Calculated properties

Fe2BP3O12 (P63/m) / optB88-vdW (remark: in its own antiferromagnetic order) / magnetic moment: 0.00 μB per formula unit
VSn2MoO8 (vanadium tin molybdenum oxide) (Imm2, No. 44) / DFT (LDA) (remark: another spin order may be lower) / total magnetic moment per formula unit: 2.45 μB
titanium diphosphide (Pnma, No. 62) / DFT-r2SCAN / total magnetic moment: 0.00 μB per formula unit
LaRuPO (P4/nmm) / DFT-r2SCAN / total spin moment: 0.00 μB/formula unit
intermetallic RhCo2Pt2Al5 (P4/mmm, No. 123) / DFT-PBEsol (remark: another spin order may be lower) / magnetic moment per formula unit: 0.67 μB
intermetallic Zr2Tc (Cmcm, No. 63) / DFT-r2SCAN / total moment μ_tot: 0.00 μB per formula unit
CuGeF4 (C2/c, No. 15) / DFT-PBEsol (remark: another spin order may be lower) / total magnetization per formula unit: 1.00 Bohr magnetons
In2TeS2 (I41md, No. 109) / r2SCAN+rVV10 / net moment: 0.00 μB/formula unit